At the PBE level, InGa3O6 (space group Cm, No. 8) shows a volume of the unit cell of 236.3 Å³, a number of formula units Z of 2 and a volume per atom of 11.81 Å³.